{"formula": "HfZr4N", "sg": "C2/c", "case": "interstitial Br", "xc": "DFT (r2SCAN)", "binding energy of a single interstitial Br atom [eV]": -0.06, "lattice volume expansion due to a single bromine interstitial [Å3]": 22.5, "net spin moment change of the simulation cell after inserting one bromine atom [μB]": 0.00}